r2SCAN meta-GGA predicts that Pt2PdAl (P4/mbm) has a mean Bader basin volume V_Bader of Pt of 18.7 Å³, a mean Bader basin volume V_Bader of Pd of 16.7 Å³ and a mean Bader basin volume V_Bader of Al of 5.2 Å³.